MgZnO2 in P4/mmm, No. 123 was studied in PBEsol+D3, where its unit-cell volume equals 37.52 Å³ and its number of formula units Z equals 1. RaRh2Si2 in I4/mmm, No. 139 was studied in r2SCAN meta-GGA, where its unit-cell volume (10 atoms) equals 217.1 Å³ and its volume per atom equals 21.71 Å³. PtNi5 in P-6m2 was studied in PET-OMat-S (machine-learned potential), where its unit-cell volume (6 atoms) equals 71.39 Å³. Li2TaNbO6 in C2, No. 5 was studied in MACE-MPA-0+D3(BJ) (machine-learned potential), where its unit-cell volume equals 239.1 Å³ and its number of formula units Z equals 2. SnGePb4 in Cm, No. 8 was studied in PET-OMAD-S (machine-learned potential), where its unit-cell volume equals 442.4 Å³ and its number of formula units Z equals 2. Within r2SCAN meta-GGA, In3O3(BO3) in P6_3/m, No. 176 is found to have a unit-cell volume of 256.8 Å³, a number of formula units Z of 2 and a volume per atom of 12.84 Å³. Within DFT (PBEsol), Mg4Au3Ga in P4/mmm is found to have a unit-cell volume of 140.9 Å³ and a number of formula units Z of 1. Zn3BeS4 in Pm, No. 6 was studied in r2SCAN meta-GGA, where its unit-cell volume (8 atoms) equals 145.8 Å³. CoRhIrPt in P4mm, No. 99 was studied in r2SCAN meta-GGA, where its unit-cell volume (4 atoms) equals 54.44 Å³ and its volume per atom equals 13.61 Å³. Pt2Al3 in P-3m1, No. 164 was studied in r2SCAN meta-GGA, where its unit-cell volume (5 atoms) equals 79.61 Å³. Ta2GeC in P63/mmc was studied in DFT-LDA, where its unit-cell volume equals 109.2 Å³ and its number of atoms in the cell equals 8. Fe2Co3Ni2 in I4mm, No. 107 was studied in DFT (PBE), where its unit-cell volume (Z = 2) equals 156.0 Å³ and its volume per atom equals 11.15 Å³.